[r2SCAN] Sc3AsSe (#11): elastic constant (C44) = 48.6 GPa, elastic constant (C55) = 19.8 GPa, elastic constant (C66) = 74.1 GPa, elastic constant (C15) = 5.0 GPa, elastic constant (C25) = 3.5 GPa, elastic constant (C35) = 2.6 GPa
[r2SCAN] Ti4CuGa5 (P4/m): net moment = 0.00 μB/atom
[r2SCAN] Ba2Co3Rh3Pb4 (#191), superlattice with 2/2 periodicity (remark: doubtful: it includes the strain energy of another functional's geometry): energy of formation = 0.03 eV/atom
[r2SCAN] ZrW2O8 (Pmn21): refractive indices for light polarised (along a) = 1.838, refractive indices for light polarised (along b) = 1.798, refractive indices for light polarised (along c) = 1.821
[HSE06] Hf3TiN2 (Amm2): computed band gap = 0.00 eV
[r²SCAN + spin-orbit coupling] Zr3AlC2 MAX phase (#194) (remark: The undoped crystal's own electrons and holes change the coefficient by 10 μV/K or more up to 10²¹ per cm³ at 300 K, up to 10²¹ at 600 K and up to 10²¹ at 900 K, and the second set's often at heavier doping and lower temperature too. Those values hang on the overlap, and on giving electrons and holes the same relaxation time. r2SCAN can close a real gap. HSE06 gives these bands no gap): undoped conductivity over relaxation time (300 K) = 240 ×10¹⁸ per Ω m s, undoped conductivity over relaxation time (600 K) = 240 ×10¹⁸ per Ω m s, undoped conductivity over relaxation time (900 K) = 240 ×10¹⁸ per Ω m s
[HISS] Mo3RhAl4 (#65): computed band gap = 0.00 eV
[r2SCAN] Y2ScGa (P4/mmm): interband ε2 (0.5 eV) = 34, interband ε2 (0.75 eV) = 34, interband ε2 (1 eV) = 32, interband ε2 (1.25 eV) = 25, interband ε2 (1.5 eV) = 23, interband ε2 (2 eV) = 18